Q: What does r2SCAN meta-GGA give for La12Fe6Sn (space group Im-3)?
A: The energy above hull is 153 meV/atom, the cohesive energy is 4.09 eV/atom, the states at Fermi level is 0.95 per eV per atom, the unenhanced Sommerfeld coefficient is 42.4 mJ/(mol K²), the density is 6.41 g/cm³ and the formation energy with spin-orbit coupling is 0.034 eV/atom.